{"compound": "Ta₂MoCN₂", "space_group": "#40", "method": "LDA", "remark": "doubtful: it includes the strain energy of another functional's geometry", "formation enthalpy [eV per atom]": -1.08}
{"compound": "Na2YKI5Br", "space_group": "P1", "method": "LDA", "remark": "doubtful: it includes the strain energy of another functional's geometry", "formation enthalpy [eV per atom]": -1.71}
{"compound": "Sr₂BiSbO₆", "space_group": "#12", "method": "HSE", "formation enthalpy [eV per atom]": -2.03}
{"compound": "ordered Hf₀.₅Zr₀.₅O₂", "space_group": "#4", "method": "r²SCAN", "formation enthalpy [eV per atom]": -3.75}